Formula & Symmetry & System & measured & Method & Result \\
\hline
Zn2AlO2(AsO4) & Aem2 & - & - & PET-MAD, harmonic, on a structure that the potential relaxed and DFT didn't & ratio of the lowest phonon gap's upper edge to its lower (1 if there is no gap) by a learned potential 1.06; zero-point energy by a learned potential 73.8 meV per atom; vibrational entropy at 298 K by a learned potential 173 J/(mol K) \\
SiTi5 & R32, No. 155 & element: Ti & - & a learned potential, harmonic, on a structure that the potential relaxed and DFT didn't & ratio of the lowest phonon gap's upper edge to its lower (1 if there is no gap) by a learned potential 1.02; zero-point energy by a learned potential 42.3 meV per atom; vibrational entropy at 298 K by a learned potential 152.4 J/(mol K); mean frequency of Ti's vibrations by a learned potential 220 cm⁻¹; root-mean-square displacement of Ti along one axis at 298 K by a learned potential 0.073 Å \\
ordered Rb0.5K0.5AlTaO3F3 & Imm2, No. 44 & element: K & - & a learned potential, harmonic, on a structure that the potential relaxed and DFT didn't & ratio of the lowest phonon gap's upper edge to its lower (1 if there is no gap) by a learned potential 1.09; zero-point energy by a learned potential 65.1 meV per atom; vibrational entropy at 298 K by a learned potential 207.0 J/(mol K); mean frequency of K's vibrations by a learned potential 63 cm⁻¹; root-mean-square displacement of K along one axis at 298 K by a learned potential 0.317 Å \\
Sr6Mg3Cd12As14 & P-3 & element: Mg & - & a learned potential, harmonic, on a structure that the potential relaxed and DFT didn't & ratio of the lowest phonon gap's upper edge to its lower (1 if there is no gap) by a learned potential 1.22; zero-point energy by a learned potential 24.1 meV per atom; vibrational entropy at 298 K by a learned potential 1393 J/(mol K); mean frequency of Mg's vibrations by a learned potential 190 cm⁻¹; root-mean-square displacement of Mg along one axis at 298 K by a learned potential 0.142 Å \\
F5InPd & C2221, No. 20 & - & - & PET-OMat, harmonic, on a structure that the potential relaxed and DFT didn't & ratio of the lowest phonon gap's upper edge to its lower (1 if there is no gap) by a learned potential 1.03; zero-point energy by a learned potential 42.2 meV per atom; vibrational entropy at 298 K by a learned potential 200.2 J/(mol K) \\
Na3LiBe2F8 & C2/c & element: Na & - & a learned potential, harmonic, on a structure that the potential relaxed and DFT didn't & ratio of the lowest phonon gap's upper edge to its lower (1 if there is no gap) by a learned potential 1.02; zero-point energy by a learned potential 63.3 meV per atom; vibrational entropy at 298 K by a learned potential 312 J/(mol K); mean frequency of Na's vibrations by a learned potential 188 cm⁻¹; root-mean-square displacement of Na along one axis at 298 K by a learned potential 0.140 Å \\
Ag8MnGa7O16 & C2/m & - & - & a learned potential, harmonic, on a structure that the potential relaxed and DFT didn't & ratio of the lowest phonon gap's upper edge to its lower (1 if there is no gap) by a learned potential 1; zero-point energy by a learned potential 62.1 meV per atom; vibrational entropy at 298 K by a learned potential 691 J/(mol K) \\
Fe2O4Pb & Pnma, No. 62 & - & - & a learned potential, harmonic, on a structure that the potential relaxed and DFT didn't & ratio of the lowest phonon gap's upper edge to its lower (1 if there is no gap) by a learned potential 1; zero-point energy by a learned potential 55.0 meV per atom; vibrational entropy at 298 K by a learned potential 160.3 J/(mol K) \\
Ga2N & C2221, No. 20 & - & - & PET-MAD, harmonic, on a structure that the potential relaxed and DFT didn't & ratio of the lowest phonon gap's upper edge to its lower (1 if there is no gap) by a learned potential 1.57; zero-point energy by a learned potential 60.0 meV per atom; vibrational entropy at 298 K by a learned potential 71.4 J/(mol K) \\
BeCu2GeSe4 & I-42m, No. 121 & - & - & a learned potential, harmonic, on a structure that the potential relaxed and DFT didn't & ratio of the lowest phonon gap's upper edge to its lower (1 if there is no gap) by a learned potential 1.09; zero-point energy by a learned potential 37.1 meV per atom; vibrational entropy at 298 K by a learned potential 256.8 J/(mol K) \\
O6Sc2SiSr & P21/c, No. 14 & - & - & PET-MAD, harmonic, on a structure that the potential relaxed and DFT didn't & ratio of the lowest phonon gap's upper edge to its lower (1 if there is no gap) by a learned potential 1.07; zero-point energy by a learned potential 74.1 meV per atom; vibrational entropy at 298 K by a learned potential 179 J/(mol K) \\
BOs & P-6m2, No. 187 & - & - & a learned potential, harmonic, on a structure that the potential relaxed and DFT didn't & ratio of the lowest phonon gap's upper edge to its lower (1 if there is no gap) by a learned potential 2; zero-point energy by a learned potential 72.9 meV per atom; vibrational entropy at 298 K by a learned potential 35.8 J/(mol K) \\
PtTaTe3 & C2/m, No. 12 & - & - & PET-MAD, harmonic, on a structure that the potential relaxed and DFT didn't & ratio of the lowest phonon gap's upper edge to its lower (1 if there is no gap) by a learned potential 1; zero-point energy by a learned potential 20.7 meV per atom; vibrational entropy at 298 K by a learned potential 218.5 J/(mol K) \\
O32ReZr15 & P1, No. 1 & - & - & a learned potential, harmonic, on a structure that the potential relaxed and DFT didn't & ratio of the lowest phonon gap's upper edge to its lower (1 if there is no gap) by a learned potential 1; zero-point energy by a learned potential 71.6 meV per atom; vibrational entropy at 298 K by a learned potential 797 J/(mol K) \\
TiCu5 & P-62m & element: Ti & - & a learned potential, harmonic, on a structure that the potential relaxed and DFT didn't & ratio of the lowest phonon gap's upper edge to its lower (1 if there is no gap) by a learned potential 1.08; zero-point energy by a learned potential 32.0 meV per atom; vibrational entropy at 298 K by a learned potential 191.4 J/(mol K); mean frequency of Ti's vibrations by a learned potential 226 cm⁻¹; root-mean-square displacement of Ti along one axis at 298 K by a learned potential 0.076 Å \\
MgSb2SiTe6 & P-3, No. 147 & - & - & PET-MAD, harmonic, on a structure that the potential relaxed and DFT didn't & ratio of the lowest phonon gap's upper edge to its lower (1 if there is no gap) by a learned potential 1.24; zero-point energy by a learned potential 22.7 meV per atom; vibrational entropy at 298 K by a learned potential 445 J/(mol K) \\
TaCoSi2 & Cmce & - & - & PET-MAD, harmonic, on a structure that the potential relaxed and DFT didn't & ratio of the lowest phonon gap's upper edge to its lower (1 if there is no gap) by a learned potential 1.03; zero-point energy by a learned potential 45.9 meV per atom; vibrational entropy at 298 K by a learned potential 100.8 J/(mol K) \\
As2S3Sc4 & Immm, No. 71 & - & - & PET-MAD, harmonic, on a structure that the potential relaxed and DFT didn't & ratio of the lowest phonon gap's upper edge to its lower (1 if there is no gap) by a learned potential 1; zero-point energy by a learned potential 37.2 meV per atom; vibrational entropy at 298 K by a learned potential 257.4 J/(mol K) \\
Ba2SrIr2O9 & P63/mmc & - & - & a learned potential, harmonic, on a structure that the potential relaxed and DFT didn't & ratio of the lowest phonon gap's upper edge to its lower (1 if there is no gap) by a learned potential 1.1; zero-point energy by a learned potential 58.3 meV per atom; vibrational entropy at 298 K by a learned potential 343 J/(mol K) \\
Sc2SiO5 & C2/c & - & - & a learned potential, harmonic, on a structure that the potential relaxed and DFT didn't & ratio of the lowest phonon gap's upper edge to its lower (1 if there is no gap) by a learned potential 1.12; zero-point energy by a learned potential 85.7 meV per atom; vibrational entropy at 298 K by a learned potential 112.0 J/(mol K) \\
SrTe4Y2 & C2/m, No. 12 & - & - & a learned potential, harmonic, on a structure that the potential relaxed and DFT didn't & ratio of the lowest phonon gap's upper edge to its lower (1 if there is no gap) by a learned potential 1; zero-point energy by a learned potential 20.5 meV per atom; vibrational entropy at 298 K by a learned potential 303.8 J/(mol K) \\
wolframite-type MnMoO4 & P2/c & - & MnMoO4 (monoclinic, C2/m): standard entropy = 136 J/(mol K) (298 K) & a learned potential, harmonic, on a structure that the potential relaxed and DFT didn't & ratio of the lowest phonon gap's upper edge to its lower (1 if there is no gap) by a learned potential 1.04; zero-point energy by a learned potential 70.2 meV per atom; vibrational entropy at 298 K by a learned potential 112.8 J/(mol K) \\
Ba2BiNbO6 & Cmc21 & - & - & a learned potential, harmonic, on a structure that the potential relaxed and DFT didn't & ratio of the lowest phonon gap's upper edge to its lower (1 if there is no gap) by a learned potential 1.08; zero-point energy by a learned potential 52.9 meV per atom; vibrational entropy at 298 K by a learned potential 280 J/(mol K) \\
MoN4SrZn2 & Pmn21, No. 31 & - & - & PET-MAD, harmonic, on a structure that the potential relaxed and DFT didn't & ratio of the lowest phonon gap's upper edge to its lower (1 if there is no gap) by a learned potential 1.21; zero-point energy by a learned potential 64.8 meV per atom; vibrational entropy at 298 K by a learned potential 172.8 J/(mol K) \\